DFT results

1. monoclinic Y4Lu6Te15 in No. 12: r2SCAN+D4 volume of the unit cell 1690 Å³, number of atoms in the cell 50
2. rhombohedral PbSrF6 in No. 148: r2SCAN (remark: doubtful: two programs disagree under PBEsol) cell volume (hexagonal axes, 24 atoms) 491.1 Å³, volume per atom 20.46 Å³
3. trigonal Ge2Te in No. 164: r2SCAN+rVV10 volume of the unit cell (9 atoms) 236.8 Å³, volume per atom 26.31 Å³
4. cubic ZnCaCs2Cl6 in No. 225: r2SCAN+rVV10 volume of the conventional unit cell 1099 Å³, number of formula units Z 4, volume per atom 27.48 Å³
5. RuCu5Pd3 in Imm2: PBEsol unit cell volume 230.5 Å³, number of atoms in the cell 18
6. monoclinic CdZn2BeSeTe3 in No. 8: HISS cell volume (16 atoms) 429.4 Å³
7. orthorhombic Y2CsF7 in No. 65: HSE06 volume of the unit cell (Z = 2) 357.8 Å³
8. tetragonal ZnAuBa4 in No. 123: HSE06 cell volume V 262.2 Å³, number of atoms in the cell 6
9. tetragonal SnGeTe4 in No. 112: PET-MAD-S 1.6 (machine-learned potential) conventional cell volume 439.5 Å³, number of atoms in the cell 12
10. trigonal MoZr2N3 in No. 164: PET-OMat-S (machine-learned potential) cell volume V (6 atoms) 68.55 Å³
11. La8Ag2C in C2/m: r2SCAN unit cell volume 699.6 Å³, number of atoms in the cell 22
12. orthorhombic In5PAs3Sb in No. 44: r2SCAN+rVV10 unit cell volume 576.0 Å³, number of atoms in the cell 20, volume per atom 28.80 Å³
13. orthorhombic Zn3PbSeTe3 in No. 25: r2SCAN+rVV10 unit cell volume 244.2 Å³, number of atoms in the cell 8
14. orthorhombic Zr3SrN3S2F in No. 38: r2SCAN volume of the conventional unit cell 347.0 Å³, number of atoms in the cell 20
15. cubic PbHfO3 in Pm-3m: PBEsol conventional cell volume (5 atoms) 69.28 Å³, volume per atom 13.86 Å³
16. monoclinic GaAs in No. 10: mBEEF cell volume V (2 atoms) 36.67 Å³